Calculated properties

In3TaO7 in P-1 | r2SCAN | electrons per atom (filled shells, O 2p) 4.9 | band centre from the valence band top (filled shells, O 2p) -2.23 eV
monoclinic V2Cl3F in C2/m | r²SCAN+U+rVV10 | electrons per atom (filled shells, V 3d) 3.5 | band centre from the valence band top (filled shells, V 3d) -0.95 eV | electrons per atom (filled shells, Cl 3p) 5.5 | band centre from the valence band top (filled shells, Cl 3p) -4.15 eV | electrons per atom (filled shells, F 2p) 5.7 | band centre from the valence band top (filled shells, F 2p) -6.05 eV
rhombohedral CsNpTeSe in R3m | r²SCAN+rVV10 | electrons per atom (filled shells, Cs 5p) 6.0 | band centre from the valence band top (filled shells, Cs 5p) -9.60 eV | electrons per atom (filled shells, Np 6d) 1.9 | electrons per atom (filled shells, Np 5f) 4.2 | band centre from the valence band top (filled shells, Np 5f) -0.72 eV | electrons per atom (filled shells, Te 5s) 1.7